Computed values

Compound	Symmetry	Theory	Result
Ca3Cd2Cu2As4	P-3m1	GAM	volume of the unit cell (11 atoms) 256.0 Å³
cubic Pr<sub>3</sub>InO	Pm-3m, #221	MACE-MPA-0 (machine-learned potential)	volume of the unit cell 127.0 Å³; number of formula units Z 1